Simulation summary

* SnBi (space group I-4m2): r²SCAN+rVV10 unit cell volume 121.4 Å³, number of atoms in the cell 4
* Sc2Te3 (space group C2/c): DFT-PBEsol volume of the conventional unit cell (20 atoms) 572.3 Å³
* RuCoSi4 (space group P4/mmm): DFT (LDA) volume of the conventional unit cell 80.50 Å³, number of atoms in the cell 6
* FeRhPd2 (space group Fm-3m): MACE-MPA-0 (machine-learned potential) unit cell volume 238.8 Å³, number of formula units Z 4